Computed values

When monoclinic TaNbW2SeS7 (Pm, #6) is calculated with r2SCAN+D3(BJ), the unit cell volume is 228.0 Å³ and the number of formula units Z is 1.
We ran DFT-PBEsol on trigonal LiYCu2P2 (P-3m1, #164) and found that its conventional cell volume (Z = 1) is 86.82 Å³.
When monoclinic InAlS2 (C2/c, #15) is calculated with DFT (r2SCAN), the cell volume is 396.3 Å³ and the number of formula units Z is 4.
When monoclinic KRe3O2N4 (Cm, #8) is calculated with r2SCAN+rVV10, the volume of the conventional unit cell is 281.6 Å³, the number of formula units Z is 2 and the volume per atom is 14.08 Å³.
We ran MACE-MPA-0 (machine-learned potential) on InYPd5AsP (P4mm) and found that its unit-cell volume (9 atoms) is 152.6 Å³.
We ran DFT (r2SCAN) on scheelite yttrium niobate and found that its unit-cell volume is 296.8 Å³ and its number of atoms in the cell is 24.
We ran hybrid DFT (HSE06) on monoclinic Mg3V2O5 (C2/m, #12) and found that its conventional cell volume is 190.8 Å³ and its number of atoms in the cell is 20.
We ran WC on trigonal ordered AlAs0.5Sb0.5 (P3m1, #156) and found that its unit cell volume (4 atoms) is 105.5 Å³.
We ran HISS on tetragonal ordered AlP0.8Sb0.2 (I-4, #82) and found that its unit cell volume is 435.9 Å³ and its number of atoms in the cell is 20.
We ran DFT-PBE on hexagonal Zr2AlN (P6_3/mmc, #194) and found that its volume of the conventional unit cell (8 atoms) is 132.1 Å³.
When tetragonal Al5PtPd2 (I4/mmm, #139) is calculated with HISS, the unit cell volume is 230.6 Å³, the number of atoms in the cell is 16 and the volume per atom is 14.41 Å³.
We ran revTPSS on BeAs2 (C2/c) and found that its unit-cell volume (Z = 16) is 910.1 Å³.